| Compound | Symmetry | Method | Result |
|---|---|---|---|
| CaPtZn | Pnma | DFT-r2SCAN | calcium 3d density of states at the Fermi energy per eV per calcium atom 0.26; platinum 5d density of states at the Fermi energy per eV per platinum atom 0.14; zinc 3d density of states at the Fermi energy per eV per zinc atom 0.006 |
| Sr3RhP2 | Pnma | r2SCAN+rVV10 | strontium 4d density of states at the Fermi energy per eV per strontium atom 0.19; rhodium 4d density of states at the Fermi energy per eV per rhodium atom 0.81; phosphorus 3p density of states at the Fermi energy per eV per phosphorus atom 0.31 |
| Ca₂CrNi₃P₄ | P4̄m2 | DFT-r2SCAN | calcium 3d density of states at the Fermi energy per eV per calcium atom 0.14; chromium 3d density of states at the Fermi energy per eV per chromium atom 0.60; nickel 3d density of states at the Fermi energy per eV per nickel atom 0.45; phosphorus 3p density of states at the Fermi energy per eV per phosphorus atom 0.24 |
| Zr₂IrGe₂ | P4/mbm | DFT-r2SCAN | zirconium 4d density of states at the Fermi energy per eV per zirconium atom 1.01; iridium 5d density of states at the Fermi energy per eV per iridium atom 0.61; germanium 4s density of states at the Fermi energy per eV per germanium atom 0.021; germanium 4p density of states at the Fermi energy per eV per germanium atom 0.099 |
| BaCaCuGe2Si | Fmmm | DFT-r2SCAN | barium 5d density of states at the Fermi energy per eV per barium atom 0.18; calcium 3d density of states at the Fermi energy per eV per calcium atom 0.17; copper 3d density of states at the Fermi energy per eV per copper atom 0.049; germanium 4s density of states at the Fermi energy per eV per germanium atom 0.005; germanium 4p density of states at the Fermi energy per eV per germanium atom 0.16; silicon 3p density of states at the Fermi energy per eV per silicon atom 0.16 |
| Sc₅Ru₄Rh | P4/mmm | DFT-r2SCAN | scandium 3d density of states at the Fermi energy per eV per scandium atom 0.40; ruthenium 4d density of states at the Fermi energy per eV per ruthenium atom 0.57; rhodium 4d density of states at the Fermi energy per eV per rhodium atom 0.27 |
| LaCo₃Si₂ | P6/mmm | DFT-r2SCAN | lanthanum 5d density of states at the Fermi energy per eV per lanthanum atom 0.19; lanthanum 4f density of states at the Fermi energy per eV per lanthanum atom 0.035; cobalt 3d density of states at the Fermi energy per eV per cobalt atom 0.39; silicon 3p density of states at the Fermi energy per eV per silicon atom 0.18 |
| YScRhCu | F-43m | DFT-r2SCAN | yttrium 4d density of states at the Fermi energy per eV per yttrium atom 0.69; scandium 3d density of states at the Fermi energy per eV per scandium atom 0.67; rhodium 4d density of states at the Fermi energy per eV per rhodium atom 0.33; copper 3d density of states at the Fermi energy per eV per copper atom 0.12 |
| ScRuIrGa | F4̄3m | DFT-r2SCAN | scandium 3d density of states at the Fermi energy per eV per scandium atom 0.43; ruthenium 4d density of states at the Fermi energy per eV per ruthenium atom 1.06; iridium 5d density of states at the Fermi energy per eV per iridium atom 0.46; gallium 4s density of states at the Fermi energy per eV per gallium atom 0.12; gallium 4p density of states at the Fermi energy per eV per gallium atom 0.43 |
| ScZr₂N₃ | Immm | DFT-r2SCAN | scandium 3d density of states at the Fermi energy per eV per scandium atom 0.26; zirconium 4d density of states at the Fermi energy per eV per zirconium atom 0.48; nitrogen 2p density of states at the Fermi energy per eV per nitrogen atom 0.091 |
| CrMnRuGe | F4̄3m | DFT-r2SCAN | chromium 3d density of states at the Fermi energy per eV per chromium atom 0.57; manganese 3d density of states at the Fermi energy per eV per manganese atom 0.26; ruthenium 4d density of states at the Fermi energy per eV per ruthenium atom 0.74; germanium 4s density of states at the Fermi energy per eV per germanium atom 0.024; germanium 4p density of states at the Fermi energy per eV per germanium atom 0.14 |
| Mg₆Pd₅Pt | Cmmm | DFT-r2SCAN | palladium 4d density of states at the Fermi energy per eV per palladium atom 0.15; platinum 5d density of states at the Fermi energy per eV per platinum atom 0.18 |
| Sc₃RuB₇ | Cmcm | DFT-r2SCAN | scandium 3d density of states at the Fermi energy per eV per scandium atom 0.65; ruthenium 4d density of states at the Fermi energy per eV per ruthenium atom 0.42; boron 2p density of states at the Fermi energy per eV per boron atom 0.074 |
| Sc₃Au₂Zn₄ | C2/m | DFT-r2SCAN | scandium 3d density of states at the Fermi energy per eV per scandium atom 0.84; gold 5d density of states at the Fermi energy per eV per gold atom 0.059; zinc 3d density of states at the Fermi energy per eV per zinc atom 0.009 |
| Co₂ZnAl | Fm3̄m | DFT-r2SCAN | cobalt 3d density of states at the Fermi energy per eV per cobalt atom 0.46; zinc 3d density of states at the Fermi energy per eV per zinc atom 0.020; aluminum 3p density of states at the Fermi energy per eV per aluminum atom 0.15 |
| Pd₁₂Ag₃Sb | P4/mmm | DFT-r2SCAN | palladium 4d density of states at the Fermi energy per eV per palladium atom 1.09; silver 4d density of states at the Fermi energy per eV per silver atom 0.10; antimony 5s density of states at the Fermi energy per eV per antimony atom 0.13; antimony 5p density of states at the Fermi energy per eV per antimony atom 0.31 |
| SrMnCoP₂ | I4̄m2 | DFT-r2SCAN | strontium 4d density of states at the Fermi energy per eV per strontium atom 0.24; manganese 3d density of states at the Fermi energy per eV per manganese atom 0.36; cobalt 3d density of states at the Fermi energy per eV per cobalt atom 0.55; phosphorus 3p density of states at the Fermi energy per eV per phosphorus atom 0.16 |
| MnZn₆Ga | Amm2 | DFT-r2SCAN | manganese 3d density of states at the Fermi energy per eV per manganese atom 0.56; zinc 3d density of states at the Fermi energy per eV per zinc atom 0.010; gallium 4s density of states at the Fermi energy per eV per gallium atom 0.060; gallium 4p density of states at the Fermi energy per eV per gallium atom 0.33 |
| TiIn | Pnma | DFT-r2SCAN | titanium 3d density of states at the Fermi energy per eV per titanium atom 0.77; indium 5s density of states at the Fermi energy per eV per indium atom 0.021; indium 5p density of states at the Fermi energy per eV per indium atom 0.16 |
| Y3As2Se | P-3m1 | DFT-r2SCAN | yttrium 4d density of states at the Fermi energy per eV per yttrium atom 0.39; arsenic 4s density of states at the Fermi energy per eV per arsenic atom 0.002; arsenic 4p density of states at the Fermi energy per eV per arsenic atom 0.060; selenium 4p density of states at the Fermi energy per eV per selenium atom 0.049 |
| V₆P₂N | C2/m | DFT-r2SCAN | vanadium 3d density of states at the Fermi energy per eV per vanadium atom 0.79; phosphorus 3p density of states at the Fermi energy per eV per phosphorus atom 0.055; nitrogen 2p density of states at the Fermi energy per eV per nitrogen atom 0.062 |
| Sc₂AgGa₃ | Pmm2 | DFT-r2SCAN | scandium 3d density of states at the Fermi energy per eV per scandium atom 0.97; silver 4d density of states at the Fermi energy per eV per silver atom 0.063; gallium 4s density of states at the Fermi energy per eV per gallium atom 0.024; gallium 4p density of states at the Fermi energy per eV per gallium atom 0.24 |
| CaCoNi | Imma | DFT-r2SCAN | calcium 3d density of states at the Fermi energy per eV per calcium atom 0.22; nickel 3d density of states at the Fermi energy per eV per nickel atom 0.36; cobalt 3d density of states at the Fermi energy per eV per cobalt atom 0.82 |
| Zr₂Nb₃Ru | P6₃/mmc | DFT-r2SCAN | zirconium 4d density of states at the Fermi energy per eV per zirconium atom 0.44; niobium 4d density of states at the Fermi energy per eV per niobium atom 0.65; ruthenium 4d density of states at the Fermi energy per eV per ruthenium atom 0.24 |